Crystal	Space group	Method	Result
CH$_5$NaO$_6$P$_2$	P2$_1$/c	r²SCAN+rVV10 shifted to the HSE06 gap	n at 589 nm along the indicatrix axis 14° from the crystallographic c axis 1.55; n (E ∥ b, λ = 589 nm) 1.59; refractive index at 589 nm in a direction 47° from the a axis 1.59
LuBiO$_4$	C2/c	r²SCAN shifted to the HSE06 gap	n (E ∥ b, λ = 589 nm) 2.45; refractive index at 589 nm in a direction 17° from the a axis 2.56; n at 589 nm along the indicatrix axis 25° from the crystallographic c axis 2.69
Dy5V2O12	P-1	r²SCAN+U shifted to the HSE06 gap	refractive index at 589 nm in a direction 18° from the a axis 0.75; n at 589 nm along the indicatrix axis 18° from the crystallographic c axis 2.16; refractive index at 589 nm normal to the ac plane 2.38
CdBe$_2$F$_6$	C2/c	r²SCAN shifted to the HSE06 gap	principal refractive index at 589 nm (axis nearly normal to the ab plane) 1.39; n (E ∥ b, λ = 589 nm) 1.39; refractive index at 589 nm in a direction 5° from the a axis 1.40
K$_3$NbO(PO$_4$)$_2$	P2$_1$/c	r²SCAN shifted to the HSE06 gap	n (E ∥ b, λ = 589 nm) 1.69; refractive index at 589 nm in a direction 15° from the a axis 1.70; n at 589 nm along the indicatrix axis 15° from the crystallographic c axis 1.71
C$_{16}$H$_{13}$NO$_5$S$_2$Se	P2$_1$	r²SCAN+rVV10 shifted to the HSE06 gap	refractive index at 589 nm in a direction 26° from the a axis 1.80; n (E ∥ b, λ = 589 nm) 2.00; n at 589 nm along the indicatrix axis 30° from the crystallographic c axis 2.01
AgAsS3	Pnma	r²SCAN+rVV10 shifted to the HSE06 gap	refractive index for 589 nm light polarised parallel to the a-axis 2.89; n (E ∥ b, λ = 589 nm) 3.10; index of refraction for c-polarized light (589 nm) 2.79
Cs2TeI4Br2	I4/mmm	r²SCAN+rVV10 shifted to the HSE06 gap	n(E ⊥ c) at 589 nm 3.18; index of refraction for c-polarized light (589 nm) 2.49